DFT results

MgBe7C4 in No. 215 | r²SCAN | cell volume 90.61 Å³ | number of formula units Z 1
Sr4As2O in No. 139 | r²SCAN | cell volume 386.0 Å³ | number of formula units Z 2
Zr4C2NO in Imma | r²SCAN | cell volume 403.0 Å³ | number of formula units Z 4
beta-TiPt | r²SCAN | cell volume (2 atoms) 31.66 Å³ | volume per atom 15.83 Å³